Task: estimate the r2SCAN+rVV10 result for In2Ba3P4 in #15.
Answer: elastic constant (C46) 2.8 GPa